Simulation summary

Q: What does r2SCAN meta-GGA give for MgCoSi in Pnma?
A: The cell volume per atom is 14 Å^3/atom.